CdZn3Te4 (cadmium zinc telluride) (#215), Ar at an interstitial site (Ar_{i}) / r2SCAN+rVV10 / Ar binding energy (one added atom) -2.41 eV / relaxation volume Ω_rel of an interstitial argon atom 27.4 Å³ / Ar-induced change in net cell magnetic moment (one atom added) 0.00 μB